Co replacing Ti at the interface between C49-TiSi2(131) and Si(111), 1.3×10¹⁴ per cm²
functional: HSE06 hybrid DFT
remark: another sort of site lies lower; a nearly equal site gives another shift; an idealized interface; the same calculation in r2SCAN failed its lab check
segregation energy referenced to the C49-TiSi2 interior (negative favours the interface): -1.45 eV
change in n-type Schottky barrier height (doped − undoped): -0.15 eV

Cl interstitial at the A-type NiSi2(111)/Si(111) interface, 1.95×10¹⁴ per cm²
functional: HSE06 hybrid DFT
remark: another sort of site lies lower; an idealized interface; the same calculation in r2SCAN failed its lab check
energy of segregation from the silicon interior to the interface: -0.64 eV
segregation energy E_seg from the NiSi2 interior: -3.10 eV
partitioning energy (bulk NiSi2 minus bulk Si): 2.46 eV
change in n-type Schottky barrier height (doped − undoped): 0.01 eV

Te in place of As at the interface of TiN(001) on In0.5Ga0.5As(001), 0.72×10¹⁴ per cm²
functional: r2SCAN meta-GGA
remark: the reference site may not be converged; an idealized interface; this method failed its lab check on Si and Ge
segregation energy E_seg from the In0.5Ga0.5As interior: -1.03 eV

O as an interstitial at the interface of C54-TiSi2(010) on Si(001), 1.35×10¹⁴ per cm²
functional: r2SCAN meta-GGA
remark: the contact is strongly strained; an idealized interface; this method failed its lab check
energy of segregation from the silicon interior to the interface: -0.70 eV
E_seg (bulk C54-TiSi2 → interface): -1.93 eV
dopant transfer energy from bulk Si to bulk C54-TiSi2: 1.23 eV

Ge in place of Ga at the interface of InAs on GaSb(001), 1.33×10¹⁴ per cm²
functional: r2SCAN meta-GGA
segregation energy E_seg from the GaSb interior: -0.02 eV

Si0.75Ge0.25/Si(110) heterojunction with Te on an interfacial Ge or Si site, 1.19×10¹⁴ per cm²
functional: HSE06 hybrid DFT
remark: the alloy is an ordered stand-in
energy of segregation from the silicon interior to the interface: -0.06 eV
segregation energy E_seg from the Si0.75Ge0.25 interior: 0.01 eV
partitioning energy (bulk Si0.75Ge0.25 minus bulk Si): -0.07 eV

Ge-for-Ga substitution at the Pt/β-Ga2O3 interface, Pt(110) on β-Ga2O3(100), 1.89×10¹⁴ per cm²
functional: HSE06 hybrid DFT
remark: a lone dopant may differ; an idealized interface; the same calculation in r2SCAN failed its lab check on Si and Ge
segregation energy from bulk β-Ga2O3: -1.25 eV
change in n-type Schottky barrier height (doped − undoped): -0.29 eV

interstitial O at the NiGe(212)/Ge(001) interface, 0.78×10¹⁴ per cm²
functional: r2SCAN meta-GGA
remark: another sort of site lies lower; the contact is strongly strained; an idealized interface; this method failed its lab check
energy of segregation from the germanium interior to the interface: -0.75 eV
segregation energy E_seg from the NiGe interior: -1.90 eV

Ga substituting for Ge at the NiGe(010)/Ge(001) interface, 0.78×10¹⁴ per cm²
functional: r2SCAN meta-GGA
remark: an idealized interface; this method failed its lab check
energy of segregation from the germanium interior to the interface: -0.49 eV
segregation energy E_seg from the NiGe interior: -0.10 eV

titanium replacing nickel at the NiSi0.5Ge0.5(10-1)-on-Si0.5Ge0.5(111) interface, 1.88×10¹⁴ per cm²
functional: r2SCAN meta-GGA
remark: a lone dopant may differ; an idealized interface; this method failed its lab check
segregation energy E_seg from the NiSi0.5Ge0.5 interior: -1.12 eV
change in n-type Schottky barrier height (doped − undoped): 0.18 eV

interstitial Cl at the In0.5Al0.5As/InP(001) interface, 1.43×10¹⁴ per cm²
functional: r2SCAN meta-GGA
remark: a nearly equal site gives another shift
segregation energy E_seg from the In0.5Al0.5As interior: 0.09 eV
change in the band discontinuities ΔE_v and ΔE_c (In0.5Al0.5As minus InP): -0.06 eV